ScFe2SiC (Cmcm) | r2SCAN | nearest-neighbour bond length d(Fe–C) 1.78 Å | nearest-neighbour bond length d(Fe–Si) 2.31 Å | nearest-neighbour bond length d(Sc–C) 2.45 Å
KNa11 (P6/mmm) | r2SCAN | minimum Na–Na interatomic distance 3.54 Å | minimum K–K interatomic distance 3.75 Å